Calculated properties

crystal & space group & method & volume [Å³/atom] \\
\hline
ScZr2Ni9 & R-3m & DFT-r2SCAN & 12.7 \\